Crystal  Symmetry  System  Functional  Remark  Result
Na2FeCl2F4  C2/m  -  r2SCAN+U  -  calculated band gap 1.40 eV
Na6Li2Co5MnW6O28  Cm  -  HSE06  -  volume 13.6 Å³/atom
SrCoF6  C2/m  -  r2SCAN+U  has imaginary modes; without LO-TO splitting  highest zone-center phonon frequency 633 cm-1
Mn2AlGa  P4/mmm  -  SevenNet-l3i5 (machine-learned potential)  -  volume 13.3 Å³/atom
Y2SH4  R-3m  -  r2SCAN+D3(BJ)  -  lowest optical phonon at the zone centre (negative if imaginary) 116.5 cm⁻¹; mean electronic relative permittivity 7.036; long-wavelength refractive index (mean over directions) 2.652
RaSrCaFeS6  F-43m  -  r2SCAN+rVV10  -  density of states within about 0.2 eV of the Fermi level 0.472 states/eV per atom; spin polarisation near the Fermi level -29.82 %; largest spin moment on one atom 2.594 μB
ZnIn2SnP4  I-42m  -  r2SCAN  -  electron density of states mass 0.093 m_e; effective density of conduction states at 300 K 7.1e+17 per cm³; distance to the next conduction band 0.68 eV; hole mass 0.44 m_e; hole density of states mass 1.1 m_e; effective density of valence states at 300 K 3e+19 per cm³
amorphous HfO2  -  interstitial O, mean over sites  HSE06  this method failed its lab check; a learned potential made the glass  transition level above valence band (0/-2) 1.84 eV; transition level below conduction band (0/-2) 3.78 eV
TlPbF3  R3c  -  r2SCAN  -  nearest neighbours (Pb–F) 2.34 Å; nearest neighbours (Tl–F) 2.65 Å
GaPO4(10-12) [P3_121] on SiO2(10-11) [P3_221], fit 2  -  -  r2SCAN+rVV10 with HSE06 band edges  -  valence offset (film less substrate) -0.0241 eV; conduction offset (film less substrate) -1.17 eV
ZnBe3Te4  R3m  -  r2SCAN+rVV10  -  net magnetic moment 0.00 μB/atom
Pb2YSbO6  C2/m  -  r2SCAN  -  gap slope with pressure -8.7 meV/GPa; calculated gap slope with log volume 1.21 eV; calculated least direct gap slope with log volume 1.10 eV; hydrostatic bulk modulus 139 GPa